DFT results

hexagonal close-packed Lu by hybrid DFT (HSE06) -> unit cell volume 61.11 Å³, number of atoms in the cell 2
antiperovskite MgCo3C (Pm-3m) by DFT-PBEsol -> unit cell volume (Z = 1) 51.84 Å³